Formula, Space group, Theory, Unit cell volume [Å³], Number of atoms in the cell, Volume per atom [Å³]
orthorhombic ordered Cs0.5Rb0.5AlBr0.5Cl2.5, "Imm2, #44", LDA, 534.3, 20, 26.71